Computed values

With r2SCAN meta-GGA, we obtain for LaY2NC2 in P-3m1 a volume of the unit cell of 102.7 Å³, a number of atoms in the cell of 6 and a volume per atom of 17.11 Å³.
Calculations on PdPtS4 in C2/m with r²SCAN+rVV10 yield a volume of the unit cell of 236.4 Å³, a number of atoms in the cell of 12 and a volume per atom of 19.70 Å³.
Calculations on orthorhombic KNO₃ in No. 59 with MACE-MPA-0 (machine-learned potential) yield a volume of the unit cell of 158.5 Å³ and a number of atoms in the cell of 10.
With PET-OMat-S (machine-learned potential), we obtain for Ti2V2C3 in C2/m a volume of the unit cell (14 atoms) of 152.2 Å³.
Calculations on hexagonal tantalum tungsten rhenium phosphide (Ta₂WReP₄) in No. 187 with r2SCAN meta-GGA yield a volume of the unit cell of 119.5 Å³, a number of formula units Z of 1 and a volume per atom of 14.94 Å³.
With r2SCAN meta-GGA, we obtain for orthorhombic Ta-Nb-Co compound TaNbCo₆ in No. 25 a volume of the unit cell of 98.09 Å³ and a number of formula units Z of 1.
Calculations on cubic Ti-W compound TiW in No. 221 with DFT (PBEsol) yield a volume of the unit cell of 30.99 Å³ and a number of formula units Z of 1.
Calculations on monoclinic indium aluminum arsenide (In₃AlAs₄) in No. 9 with PET-OMat-S (machine-learned potential) yield a volume of the unit cell of 894.7 Å³, a number of atoms in the cell of 32 and a volume per atom of 27.96 Å³.
With DFT (PBEsol), we obtain for hexagonal manganese iron antimonide (MnFeSb) in No. 189 a volume of the unit cell of 135.0 Å³ and a number of atoms in the cell of 9.
With SevenNet-l3i5 (machine-learned potential), we obtain for tetragonal TiSiO₄ in No. 82 a volume of the unit cell (12 atoms) of 251.9 Å³.
With r2SCAN meta-GGA, we obtain for HfNbO4 in C2/m a volume of the unit cell (24 atoms) of 292.1 Å³.
With r2SCAN meta-GGA, we obtain for trigonal lithium scandium zirconium sulfide (LiScZr₅S₈) in No. 144 a volume of the unit cell (45 atoms) of 834.8 Å³ and a volume per atom of 18.55 Å³.
Calculations on trigonal TiNbSiC in No. 164 with PET-OMat-S (machine-learned potential) yield a volume of the unit cell of 108.5 Å³ and a number of atoms in the cell of 8.
Calculations on KNpPuBr6 in P-31c with r²SCAN+U yield a volume of the unit cell of 709.7 Å³ and a number of atoms in the cell of 18.
With DFT (PBE), we obtain for CdZnO2 in P4/mmm a volume of the unit cell (4 atoms) of 48.30 Å³.
Calculations on Ce5YS6 in C2/m with r2SCAN meta-GGA yield a volume of the unit cell (24 atoms) of 571.9 Å³.
With DFT (PBE), we obtain for rhombohedral rubidium gold phosphide (Rb₃Au₃P₂) in No. 166 a volume of the unit cell (hexagonal axes, Z = 3) of 742.8 Å³.
With SevenNet-0 (machine-learned potential), we obtain for tetragonal Sc-Fe-Ru-Pd compound Sc₄FeRuPd₂ in No. 123 a volume of the unit cell of 135.6 Å³, a number of formula units Z of 1 and a volume per atom of 16.94 Å³.
With DFT (PBEsol), we obtain for anti-CdI2-type Ti₂O in No. 164 a volume of the unit cell (Z = 1) of 35.67 Å³ and a volume per atom of 11.89 Å³.
With rSCAN, we obtain for SrPbAl2O6 in Fm-3m a volume of the unit cell of 426.2 Å³ and a number of formula units Z of 4.
Calculations on trigonal Si₃C₂Ge in No. 156 with DFT (PBEsol) yield a volume of the unit cell (6 atoms) of 82.18 Å³.
With r²SCAN+rVV10, we obtain for rhombohedral Pb₂P₂Se₆ in No. 148 a volume of the unit cell (hexagonal axes, 30 atoms) of 832.8 Å³.
Calculations on monoclinic CuMg₂₂InMo₈N₃₂ in No. 8 with r²SCANh yield a volume of the unit cell of 1635 Å³ and a number of formula units Z of 2.
With WC, we obtain for half-Heusler LuNiBi a volume of the unit cell of 251.4 Å³, a number of atoms in the cell of 12 and a volume per atom of 20.95 Å³.